At the r²SCAN level, Nd3Sb5O12 in I-43m shows an elastic stiffness C11 of 127 GPa, an elastic stiffness C12 of 32.1 GPa and an elastic stiffness C44 of 39.2 GPa.
At the r²SCAN level, ScSe2 in C2/m shows an elastic stiffness C46 of 4.1 GPa.
At the r²SCAN level, KBiO2 in C2/c shows an elastic stiffness C11 of 63.3 GPa, an elastic stiffness C12 of 15.5 GPa, an elastic stiffness C13 of 35.1 GPa, an elastic stiffness C22 of 31.9 GPa, an elastic stiffness C23 of 20.8 GPa and an elastic stiffness C33 of 102 GPa.
At the r²SCAN level, Hf2Ti2Al3 in P6/mmm shows an elastic stiffness C11 of 256 GPa, an elastic stiffness C12 of 51.4 GPa, an elastic stiffness C13 of 66.1 GPa, an elastic stiffness C33 of 233 GPa and an elastic stiffness C44 of 99.7 GPa.
According to r2SCAN+rVV10, Ca6Te5Se in C2/m has an elastic stiffness C11 of 79.3 GPa, an elastic stiffness C12 of 21.8 GPa, an elastic stiffness C13 of 28.6 GPa, an elastic stiffness C22 of 79.4 GPa, an elastic stiffness C23 of 28.5 GPa and an elastic stiffness C33 of 72.7 GPa.
At the r²SCAN level, Pd2P2O7 (palladium pyrophosphate) in C2/m shows an elastic stiffness C11 of 104 GPa, an elastic stiffness C12 of 59.3 GPa, an elastic stiffness C13 of 72.1 GPa, an elastic stiffness C22 of 280 GPa, an elastic stiffness C23 of 108 GPa and an elastic stiffness C33 of 129 GPa.
At the r²SCAN level, MnNi6Al in P4/mmm shows an elastic stiffness C11 of 356 GPa, an elastic stiffness C12 of 64.3 GPa, an elastic stiffness C13 of 157 GPa, an elastic stiffness C33 of 268 GPa, an elastic stiffness C44 of 144 GPa and an elastic stiffness C66 of 53.1 GPa.
According to r²SCAN, TbMgSn in I4/mmm has an elastic stiffness C11 of 114 GPa, an elastic stiffness C12 of 53.3 GPa, an elastic stiffness C13 of 22.0 GPa, an elastic stiffness C33 of 135 GPa, an elastic stiffness C44 of 32.9 GPa and an elastic stiffness C66 of 71.6 GPa.